Calculated properties

tetragonal LaCs$_3$I$_4$Br$_2$ (No. 84) / r2SCAN+rVV10 / volume of the unit cell 922.4 Å³ / number of atoms in the cell 20
tetragonal SnGeTe$_2$ (No. 123) / PBEsol / unit-cell volume 113.5 Å³ / number of formula units Z 1 / volume per atom 28.38 Å³
Nb7Mo (P4/mmm) / r2SCAN / conventional cell volume (8 atoms) 141.2 Å³
rhombohedral TiPbBr$_6$ (No. 146) / vdW-DF2 / conventional cell volume (hexagonal axes, Z = 3) 793.2 Å³